First-principles data

When Sr2Ni5Ge4 (space group Fmmm) is calculated with r2SCAN, the energy above the convex hull is 69 meV per atom, the cohesive energy (E_coh) is 4.27 eV/atom, the electronic DOS g(EF) is 0.68 per eV per atom, the bare Sommerfeld coefficient is 17.6 mJ/(mol K²) and the density is 6.67 g/cm³.
We ran PBEsol+DMFT on NiPtCu2 (space group C2/m) and found that its Sommerfeld coefficient is 12.128 mJ/(mol K²).
When La2CuSi (space group Amm2) is calculated with r2SCAN, the energy above the convex hull is 38 meV per atom, the cohesive energy (E_coh) is 4.61 eV/atom, the electronic DOS g(EF) is 0.67 per eV per atom, the bare Sommerfeld coefficient is 6.32 mJ/(mol K²) and the density is 5.95 g/cm³.
We ran r2SCAN+rVV10 on La2MgNiBi (space group P4/mmm) and found that its energy above the convex hull is 81 meV per atom, its cohesive energy (E_coh) is 4.12 eV/atom, its electronic DOS g(EF) is 0.50 per eV per atom, its bare Sommerfeld coefficient is 5.95 mJ/(mol K²), its density is 6.85 g/cm³ and its formation energy per atom including spin-orbit coupling is -0.560 eV/atom.
When AcAu5 (space group P6/mmm) is calculated with r2SCAN, harmonic, at constant volume, the Cv (r2SCAN, harmonic, T = 298 K) is 147.6 J/(mol K).
We ran r2SCAN on Sc4ZrGa5 (space group P4/mmm) and found that its energy above the convex hull is 69 meV per atom, its cohesive energy (E_coh) is 4.22 eV/atom, its electronic DOS g(EF) is 0.59 per eV per atom, its bare Sommerfeld coefficient is 13.8 mJ/(mol K²) and its density is 5.54 g/cm³.
When Mg8B5N10I (space group Imma) is calculated with r2SCAN, the S_vib(50 K) is 29 J/(mol K), the S_vib(100 K) is 94 J/(mol K), the S_vib(200 K) is 245 J/(mol K), the S_vib(298 K) is 386 J/(mol K), the S_vib(600 K) is 708 J/(mol K) and the S_vib(1000 K) is 982 J/(mol K).
We ran PBEsol+DMFT on Ta6VCr2Co3 (space group Immm) and found that its Sommerfeld coefficient is 46.09 mJ/(mol K²).
We ran r2SCAN+rVV10, harmonic, at constant volume on Sc2Ti5Ge2N10 (space group P-3m1) and found that its Cv (r2SCAN, harmonic, T = 298 K) is 336 J/(mol K).
We ran r2SCAN+rVV10 on Bi2Sb2Te3 (space group R-3m) and found that its energy above the convex hull is 95 meV per atom, its cohesive energy (E_coh) is 2.70 eV/atom, its electronic DOS g(EF) is 0.04 per eV per atom, its bare Sommerfeld coefficient is 0.56 mJ/(mol K²), its density is 7.42 g/cm³ and its formation energy per atom including spin-orbit coupling is -0.085 eV/atom.
When Ti3W (space group Fm-3m) is calculated with r2SCAN, the energy above the convex hull is 81 meV per atom, the cohesive energy (E_coh) is 5.45 eV/atom, the electronic DOS g(EF) is 1.38 per eV per atom, the bare Sommerfeld coefficient is 12.96 mJ/(mol K²), the density is 8.23 g/cm³ and the formation energy per atom including spin-orbit coupling is 0.061 eV/atom.
We ran r2SCAN on ScSeS (space group C2/m) and found that its S_vib(50 K) is 9.0 J/(mol K), its S_vib(100 K) is 29.7 J/(mol K), its S_vib(200 K) is 66.9 J/(mol K), its S_vib(298 K) is 93.3 J/(mol K), its S_vib(600 K) is 143.4 J/(mol K) and its S_vib(1000 K) is 181.2 J/(mol K).
When Ti2NiP2 (space group P6_3/mmc) is calculated with r2SCAN, the energy above the convex hull is 52 meV per atom, the cohesive energy (E_coh) is 5.31 eV/atom, the electronic DOS g(EF) is 0.31 per eV per atom, the bare Sommerfeld coefficient is 3.60 mJ/(mol K²) and the density is 5.17 g/cm³.
When Gd3Cu3Sb4 (space group I-43d) is calculated with r2SCAN, the S_vib(50 K) is 51 J/(mol K), the S_vib(100 K) is 156 J/(mol K), the S_vib(200 K) is 305 J/(mol K), the S_vib(298 K) is 400 J/(mol K), the S_vib(600 K) is 572 J/(mol K) and the S_vib(1000 K) is 698 J/(mol K).
We ran r2SCAN on ScRh4Sn3 (space group I4/mmm) and found that its energy above the convex hull is 97 meV per atom, its cohesive energy (E_coh) is 5.06 eV/atom, its electronic DOS g(EF) is 0.52 per eV per atom, its bare Sommerfeld coefficient is 9.84 mJ/(mol K²), its density is 10.13 g/cm³ and its formation energy per atom including spin-orbit coupling is -0.613 eV/atom.
We ran r2SCAN+rVV10 on cubic Na3Bi and found that its heat capacity at constant volume (50 K) is 48.8 J/(mol K), its heat capacity at constant volume (100 K) is 78.8 J/(mol K), its heat capacity at constant volume (200 K) is 93.6 J/(mol K), its heat capacity at constant volume (298 K) is 96.8 J/(mol K), its heat capacity at constant volume (600 K) is 99.2 J/(mol K) and its heat capacity at constant volume (1000 K) is 99.6 J/(mol K).